First-principles data

HSE06 run on MgFeAlO4 (P4122) finished: size of the largest magnetic moment inside any iron atomic sphere = 3.88 μ_B, size of the largest magnetic moment inside any oxygen atomic sphere = 0.15 μ_B
HSE06 run on Rb3VOF5 (I4mm) finished: size of the largest magnetic moment inside any vanadium atomic sphere = 0.74 μ_B
HSE06 run on LiCu2F5 (Cmcm) finished: size of the largest magnetic moment inside any copper atomic sphere = 0.82 μ_B
HSE06 run on Rb3Li2VF9 (C2/m) finished: size of the largest magnetic moment inside any vanadium atomic sphere = 0.78 μ_B
HSE06 run on Mn13Al4Sb2Si2O28 (C2/m) finished: size of the largest magnetic moment inside any manganese atomic sphere = 4.34 μ_B
HSE06 run on Zn3Cr4(PO4)6 (P-1) finished: size of the largest magnetic moment inside any chromium atomic sphere = 2.40 μ_B
HSE06 run on RbNiTc2O8 (C2/m) finished: size of the largest magnetic moment inside any nickel atomic sphere = 1.66 μ_B, size of the largest magnetic moment inside any technetium atomic sphere = 0.20 μ_B
HSE06 run on MgW4O12 (P1) (remark: The relaxation evened out unequal bonds, which can close an insulator's gap, so this zero is probably false) finished: size of the largest magnetic moment inside any tungsten atomic sphere = 0.22 μ_B